tetragonal silver gallium sulfide; PBEsol+D3(BJ); cell volume: 325.5 Å³; number of atoms in the cell: 16
sodium tantalum telluride (Na<sub>3</sub>TaTe<sub>4</sub>) (#160); PET-MAD-S 1.6 (machine-learned potential); cell volume (hexagonal axes, Z = 3): 761.7 Å³; volume per atom: 31.74 Å³
intermetallic CoFe<sub>2</sub>Ni (#99); MEAM (force field); cell volume: 45.79 Å³; number of atoms in the cell: 4; volume per atom: 11.45 Å³
intermetallic Tc<sub>2</sub>Al (#139); r2SCAN; cell volume (Z = 2): 83.46 Å³